Calculated properties

Formula, Space group, Functional, Remark, Result
ZrNb3WN5, "Imm2, orthorhombic", DFT-PBEsol, -, volume of the conventional unit cell 213.5 Å³; number of atoms in the cell 20
MoP, "P-6m2, hexagonal", DFT-PBEsol, -, volume of the conventional unit cell 28.30 Å³; number of atoms in the cell 2
K2CdZnP2, "P-6m2, hexagonal", MS2, -, volume of the conventional unit cell 156.3 Å³; number of formula units Z 1
LiPrO2, "P21/c, monoclinic", DFT-PBEsol, -, volume of the conventional unit cell (16 atoms) 190.2 Å³
BaZrS2, "R-3m, rhombohedral", DFT-PBE, -, volume of the conventional unit cell (hexagonal axes) 281.7 Å³; number of formula units Z 3
FeCo3PdNi3, "P-4m2, tetragonal", SevenNet-0 (machine-learned potential), -, volume of the conventional unit cell 91.50 Å³; number of formula units Z 1
NiPb, P4/nmm, DFT-r2SCAN, -, volume of the conventional unit cell 84.16 Å³; number of formula units Z 2
Ir3GeB, "P21/m, monoclinic", DFT-r2SCAN, -, volume of the conventional unit cell 130.7 Å³; number of atoms in the cell 10
Pd8Zn2Sb, C2/m, DFT-PBEsol, -, volume of the conventional unit cell (Z = 2) 325.5 Å³; volume per atom 14.79 Å³
Ba2MgMoO6, "Fm-3m, cubic", r2SCANh, -, volume of the conventional unit cell 526.5 Å³; number of atoms in the cell 40
CdInGaTe4, "I-4, tetragonal", PET-OMat-S (machine-learned potential), -, volume of the conventional unit cell (Z = 2) 494.1 Å³
zinc-blende AlP, -, DFT-PBEsol, -, volume of the conventional unit cell (Z = 4) 163.6 Å³; volume per atom 20.45 Å³
Ga2GeS, I-42d, DFT-PBEsol, -, volume of the conventional unit cell 355.6 Å³; number of formula units Z 4; volume per atom 22.23 Å³
MgRh2S4, "Fd-3m, cubic", DFT-r2SCAN, -, volume of the conventional unit cell (Z = 8) 1033 Å³; volume per atom 18.45 Å³
C18H10Cl2O2S2, "P21/c, monoclinic", r2SCAN+D3(BJ), -, volume of the conventional unit cell (Z = 2) 745.8 Å³
TaMo3Se5Te3, "Pm, monoclinic", DFT (LDA), -, volume of the conventional unit cell (Z = 1) 260.7 Å³
TiTaAl2, "P4/mmm, tetragonal", PET-OMAD-S (machine-learned potential), -, volume of the conventional unit cell 63.81 Å³; number of formula units Z 1
PbSi4C3Ge2, "I-4m2, tetragonal", MACE-MPA-0 (machine-learned potential), doubtful: it relaxed to a cell whose proportions differ from the given one's by over 8%, volume of the conventional unit cell (Z = 2) 317.0 Å³; volume per atom 15.85 Å³
CsGaS2, "Fddd, orthorhombic", DFT-PBE, -, volume of the conventional unit cell 2122 Å³; number of atoms in the cell 64
MgV4O5, I4/m, r2SCAN+U, -, volume of the conventional unit cell (Z = 2) 198.8 Å³; volume per atom 9.940 Å³
V4WC4N, "R-3m, rhombohedral", SevenNet-0 (machine-learned potential), -, "volume of the conventional unit cell (hexagonal axes, 30 atoms) 278.8 Å³"
CaGaC3, P63/mmc, DFT-r2SCAN, -, volume of the conventional unit cell 277.8 Å³; number of formula units Z 4
Be2Al4GeSiN8, "P1, triclinic", DFT-r2SCAN, -, volume of the conventional unit cell 153.4 Å³; number of atoms in the cell 16; volume per atom 9.590 Å³
3R-CuAlO2, -, DFT-r2SCAN, -, "volume of the conventional unit cell (hexagonal axes, Z = 3) 118.8 Å³; volume per atom 9.900 Å³"
TiMo2S4Te2, "P3m1, trigonal", r2SCAN+D3(BJ), -, volume of the conventional unit cell 190.4 Å³; number of formula units Z 1; volume per atom 21.16 Å³
Zr5CuBi3, P63/mcm, DFT-r2SCAN, -, volume of the conventional unit cell (18 atoms) 394.0 Å³
TiTcS2Br2, "Imm2, orthorhombic", DFT-r2SCAN, -, volume of the conventional unit cell 506.4 Å³; number of formula units Z 4
Sr2Cr(BO3)2, C2/m, r2SCAN+rVV10, -, volume of the conventional unit cell 259.8 Å³; number of formula units Z 2
Na4UPu3Se8, "R-3m, rhombohedral", r2SCAN+rVV10, -, "volume of the conventional unit cell (hexagonal axes, Z = 3) 1269 Å³"
rhombohedral S, R-3, AM05, it relaxed far from the starting structure, volume of the conventional unit cell (hexagonal axes) 1957 Å³; number of atoms in the cell 18; volume per atom 108.7 Å³
RbLuF4, "R-3m, rhombohedral", DFT-r2SCAN, -, "volume of the conventional unit cell (hexagonal axes, Z = 3) 295.2 Å³; volume per atom 16.40 Å³"
wurtzite ZnSe, -, r2SCAN+D3(BJ), -, volume of the conventional unit cell (Z = 2) 88.82 Å³